According to DFT (r2SCAN), AgAu3 (Cmmm) has an Ag–Ag nearest-neighbor distance of 2.90 Å and an Au–Au nearest-neighbor distance of 2.90 Å.
At the DFT (r2SCAN) level, zinc-blende BP (at the r2SCAN+D4 geometry) (remark: of the electrons alone, at long wavelengths) shows an optical refractive index of 2.96 and a birefringence Δn of 0.000. Experimentally, it has a refractive index of 3.25 (at 589 nm).